Ba<sub>6</sub>Tl<sub>5</sub> in Immm, No. 71 by DFT (r2SCAN) -> ΔE<sub>hull</sub> 13 meV/atom, crystal binding energy relative to isolated atoms 2.54 eV atom⁻¹, DOS at the Fermi level 0.43 per eV per atom, bare linear specific-heat coefficient γ<sub>b</sub> 11.0 mJ/(mol K²), crystallographic density D<sub>x</sub> 6.60 g/cm³, formation energy E<sub>f</sub> calculated with spin–orbit coupling (SOC) -0.536 eV atom⁻¹